Computed values

We ran PBE on ZrTaMoSi6 in #3 and found that its cell volume V (Z = 1) is 134.2 Å³ and its volume per atom is 14.91 Å³.
When LaY3Mg4 in P4/mmm is calculated with r2SCAN, the cell volume V is 228.9 Å³ and the number of atoms in the cell is 8.
We ran r2SCAN on Sc4Mg3Zr in #123 and found that its cell volume V (Z = 1) is 189.0 Å³ and its volume per atom is 23.62 Å³.
We ran r2SCAN on CsAu2Zn2 in #139 and found that its cell volume V (10 atoms) is 278.8 Å³.